Calculated properties

DFT-r2SCAN run on orthorhombic zirconium disilicide (ZrSi2) (space group Fddd) finished: distance to the convex hull = 131 meV per atom, energy of cohesion = 5.53 eV/atom, total DOS at the Fermi energy = 0.32 per eV per atom, γ_band = 2.25 mJ/(mol K²), density = 4.92 g/cc; vs measured: ZrSi2 (orthorhombic, Cmcm): density 4880 kg/m³
PBEsol+DMFT run on hexagonal Mn3Ga (space group P6_3/mmc), at 4 GPa (remark: not the ground state) finished: Sommerfeld coefficient γ = 73.04 mJ/(mol K²); vs measured: Mn3Ga (tetragonal DO22, I4/mmm) at ambient pressure: Sommerfeld coefficient 19 mJ/(mol K²) (polycrystal, fit below 5 K, low-temperature specific heat)
PBEsol+DMFT run on orthorhombic MoSi2C3 (space group Imm2) finished: Sommerfeld coefficient γ = 9.930 mJ/(mol K²)
DFT-r2SCAN run on orthorhombic LaIr2B2 (space group Fddd) finished: distance to the convex hull = 0.0 meV per atom, energy of cohesion = 6.96 eV/atom, total DOS at the Fermi energy = 0.41 per eV per atom, γ_band = 4.80 mJ/(mol K²), density = 11.8 g/cc, E_form (SOC) = -0.837 eV/atom
DFT-r2SCAN run on Cu9Al4 in which gallium replaces 4 of 16 aluminum atoms finished: relative volume of formation = -5.37 %, formation energy (E_form) = -0.202 eV/atom, ΔE vs. competing phases = -0.000053 eV/atom
DFT-r2SCAN run on orthorhombic BaZn2AlSi (space group Imm2) finished: distance to the convex hull = 27 meV per atom, energy of cohesion = 2.97 eV/atom, total DOS at the Fermi energy = 0.27 per eV per atom, γ_band = 3.20 mJ/(mol K²), density = 5.05 g/cc
DFT-r2SCAN run on NiCu2Pt (space group P4/mmm) finished: lowest ω_opt(Γ) (< 0 if imaginary) = 135.4 cm⁻¹, directionally averaged linear coefficient of thermal expansion (CTE) at 300 K = 11.48 10⁻⁶/K, macroscopic Grüneisen parameter at 300 K = 2.139, constant-pressure heat capacity at 300 K = 98.96 J/(mol K), S(298.15 K) = 134.88 J/(mol K)
PBEsol+DMFT run on tetragonal ZrRhAl5 (space group P4/mmm) finished: Sommerfeld coefficient γ = 5.369 mJ/(mol K²)
DFT-r2SCAN run on LaRh2Cu2B (space group Cmm2) finished: distance to the convex hull = 25 meV per atom, energy of cohesion = 5.30 eV/atom, total DOS at the Fermi energy = 0.41 per eV per atom, γ_band = 5.82 mJ/(mol K²), density = 8.92 g/cc
DFT-r2SCAN run on tetragonal La2Pt6AlB (space group I4mm) finished: distance to the convex hull = 42 meV per atom, energy of cohesion = 6.20 eV/atom, total DOS at the Fermi energy = 0.15 per eV per atom, γ_band = 3.5 mJ/(mol K²), density = 13.57 g/cc, E_form (SOC) = -0.985 eV/atom
PBEsol+DMFT run on tetragonal Hf2TiCN2 (space group I4/mmm) finished: Sommerfeld coefficient γ = 3.816 mJ/(mol K²)
PET-MAD, harmonic, on a structure that the potential relaxed and DFT didn't run on Rh2OS2 (space group P3221) finished: upper-to-lower edge frequency ratio of the lowest phonon band gap (machine-learning potential, 1 if no gap) = 1.12, MLIP zero-point energy E_ZPE = 59.7 meV per atom, harmonic lattice entropy at 298 K from ML force field phonons = 97.0 J/(mol K)
DFT-r2SCAN run on Zn2Ti3O8 (space group P4332) finished: heat capacity C_v at 50 K = 29 J/(mol K), heat capacity C_v at 100 K = 90 J/(mol K), heat capacity C_v at 200 K = 187 J/(mol K), heat capacity C_v at 298 K = 242 J/(mol K), heat capacity C_v at 600 K = 299 J/(mol K), heat capacity C_v at 1000 K = 315 J/(mol K)
PBEsol+DMFT run on Ni (space group Fm-3m), +1.5% biaxial strain in the (110) plane, other dimensions held finished: Sommerfeld coefficient γ = 24.04 mJ/(mol K²); vs measured: unstrained Ni (Fm-3m): Sommerfeld coefficient 7.28 mJ/(mol K²) (low temperature)
PBEsol+DMFT run on monoclinic H2V2O5 (space group C2/m), +1.2% biaxial strain in the (001) plane finished: Sommerfeld coefficient γ = 47.619 mJ/(mol K²)
PBEsol+DMFT run on cubic Ta6PdPt (space group Pm-3), -1.6% uniaxial strain along [111] finished: Sommerfeld coefficient γ = 16.544 mJ/(mol K²)